{"formula": "BeTe", "sg": "P-3m1", "xc": "r²SCAN+rVV10", "mean Bader atomic volume of beryllium [Å3]": 2.9, "mean Bader atomic volume of tellurium [Å3]": 44.2}
{"formula": "K2CdCrCl6", "sg": "P21/c", "xc": "r²SCAN+U+rVV10", "mean Bader atomic volume of potassium [Å3]": 20.5, "mean Bader atomic volume of cadmium [Å3]": 16.0, "mean Bader atomic volume of chromium [Å3]": 11.5, "mean Bader atomic volume of chlorine [Å3]": 30.3}
{"formula": "BaCuSi2", "sg": "Pmmn", "xc": "r2SCAN meta-GGA", "mean Bader atomic volume of barium [Å3]": 28.0, "mean Bader atomic volume of copper [Å3]": 16.4, "mean Bader atomic volume of silicon [Å3]": 21.4}
{"formula": "Cl8Na2Ni3", "sg": "R-3m", "xc": "r²SCAN+U", "mean Bader atomic volume of sodium [Å3]": 9.5, "mean Bader atomic volume of nickel [Å3]": 10.3, "mean Bader atomic volume of chlorine [Å3]": 28.2}
{"formula": "Bi3Eu2Na3Sr", "sg": "Amm2", "xc": "r²SCAN+rVV10", "mean Bader atomic volume of sodium [Å3]": 10.4, "mean Bader atomic volume of strontium [Å3]": 23.4, "mean Bader atomic volume of europium [Å3]": 26.2, "mean Bader atomic volume of bismuth [Å3]": 60.5}
{"formula": "Pd(O2)Cl2", "sg": "P-1", "xc": "r²SCAN+rVV10", "mean Bader atomic volume of palladium [Å3]": 18.1, "mean Bader atomic volume of chlorine [Å3]": 26.3, "mean Bader atomic volume of oxygen [Å3]": 15.6}
{"formula": "AcBr6CdNa", "sg": "P-31c", "xc": "r²SCAN+rVV10", "mean Bader atomic volume of sodium [Å3]": 9.9, "mean Bader atomic volume of cadmium [Å3]": 16.9, "mean Bader atomic volume of actinium [Å3]": 25.6, "mean Bader atomic volume of bromine [Å3]": 40.6}
{"formula": "MgZn4Co6O16", "sg": "Cm", "xc": "r²SCAN+U", "mean Bader atomic volume of magnesium [Å3]": 4.5, "mean Bader atomic volume of zinc [Å3]": 9.9, "mean Bader atomic volume of cobalt [Å3]": 7.0, "mean Bader atomic volume of oxygen [Å3]": 11.3}